Calculated properties

R-3m CdCl2(0001) on P-3m1 SnS2(0001) by r2SCAN+rVV10 => W_sep 0.240 J/m², shortest film–substrate distance 3.72 Å, interface dipole potential step ΔV -0.0726 eV
Ir(001) on CaWO4(112) (scheelite structure) by r2SCAN+rVV10 (remark: this method failed a lab check: a work of adhesion's change between two substrates) => W_sep 1.03 J/m², Wad (capped at 2γ_metal) 1.03 J/m², Young contact angle θY 135 °
CaSnO3 (01-12) (R-3) with a HfB2 (0001) (P6/mmm) overlayer, fit 2 by r2SCAN+rVV10 (remark: this method failed a lab check: work of separation) => W_sep 3.21 J/m²
Bi2O2Te (101) (I4/mmm) with a Zr2InN (0001) (P63/mmc) overlayer by r2SCAN+rVV10 (remark: this method failed a lab check: work of separation) => W_sep 3.86 J/m²
AgYTe2 (100) (P-421m) with a MgTe (10-10) (P63mc) overlayer by r2SCAN+rVV10 => W_sep 0.616 J/m², shortest film–substrate distance 2.85 Å, interface dipole potential step ΔV -0.226 eV
AuZn (110) (Pm-3m) with a Ta2C (01-11) (P-3m1) overlayer by r2SCAN+rVV10 => W_sep 2.95 J/m², shortest film–substrate distance 2.12 Å, work function of Ta2C minus that of AuZn -0.40 eV
R-3m HgIn(01-12) on Ia-3 Y2O3(110) by r2SCAN+rVV10 (remark: this method failed a lab check: work of separation) => W_sep 0.93 J/m²
SrUO4 (11-20) (R-3m) with a NaCl (110) (Fm-3m) overlayer by r2SCAN+rVV10 => W_sep 0.872 J/m², shortest film–substrate distance 2.34 Å, interface dipole potential step ΔV 2.26 eV
Cu (100) (Fm-3m) with a NdSe (100) (Fm-3m) overlayer, fit 4 by r2SCAN+rVV10 => W_sep 1.75 J/m², shortest film–substrate distance 2.68 Å, work function of NdSe minus that of Cu -1.69 eV
BeTe (110) (F-43m) with an InGaAs2 (112) (P-4m2) [zincblende (110)] overlayer by r2SCAN+rVV10 => W_sep 1.31 J/m², shortest cross-interface distance d_min 2.21 Å, interfacial dipole shift -0.04 eV
P-421c Pd4Se(001) on Pnma SrCO3(101) by r2SCAN+rVV10 (remark: this method failed a lab check: work of separation) => W_sep 0.84 J/m²
Cu (001) on top of TaC (001) by r2SCAN+rVV10 => W_sep 2.53 J/m², Wad (capped at 2γ_metal) 2.53 J/m², Young contact angle θY 75.2 °, interfacial separation 2.28 Å